{"formula": "La2ScAg", "sg": "Imm2", "xc": "r2SCAN", "convex hull distance ΔE_hull [meV/atom]": 56, "crystal binding energy relative to isolated atoms [eV per atom]": 3.78, "N(EF) [per eV per atom]": 1.23, "bare electronic specific heat coefficient γ [mJ/(mol K²)]": 11.60, "density [g/cm³]": 6.14}